Computed values

K2Ge2TaNbO10 (P-1, no. 2) was studied in r2SCAN, where its magnetic moment equals 0.00 μB/formula unit. Within r2SCAN, lanthanum tetraboride (P4/mbm, no. 127) is found to have a net moment per formula unit of 0.00 μB. Cu2CoAlO4 (P-3m1, no. 164) was studied in r2SCAN, where its magnetic moment equals 0.00 μB per formula unit. Y2MgGe2 (Cmmm, no. 65) was studied in r2SCAN, where its total spin moment equals 0.00 μB/formula unit. Within LDA, Sc2ZrCo3 (P4/mmm, no. 123) (remark: doubtful) is found to have a total magnetic moment of 0.00 μB/formula unit. Within r2SCAN, U2TaN3 (P63/mmc, no. 194) is found to have a net moment per formula unit of 0.00 μB. Within r2SCAN+rVV10, rock-salt MgS (Fm-3m) is found to have a net magnetic moment of 0.00 μB/formula unit. MgHfIrAl (F-43m, no. 216) was studied in r2SCAN, where its net moment equals 0.00 μB/formula unit. Within r2SCAN, GaHfN2 (C2/m, no. 12) is found to have a net magnetic moment of 0.00 μB/formula unit. Ba11Fe6O8(AsO3)2(AsO4)6 (C2, no. 5) was studied in r2SCAN, where its magnetic moment per formula unit equals 0.00 μB. Within r2SCAN, Co3RhSn3Ge3Te6 (R-3) is found to have a total magnetic moment per formula unit of 0.00 μB. Within r2SCAN, Y2Co3 (Immm, no. 71) is found to have a total spin moment per formula unit of 0.00 μB. Within LDA, MnGaGe (P4/nmm) (remark: other calculations of this phase find no net moment) is found to have a total magnetic moment of 1.72 μB/formula unit. MgRh2Si2 (I4/mmm, no. 139) was studied in PBE, where its total magnetic moment equals 0.00 μB per formula unit. Within vdW-DF-cx, CeIn3 (Pm-3m) (remark: in its own antiferromagnetic order) is found to have a magnetic moment of 0.00 μB/formula unit. Within r2SCAN+U, Y2Cu2O5 (Pna21, no. 33) (remark: the magnetic order is undecided) is found to have a magnetic moment of 0.00 μB per formula unit.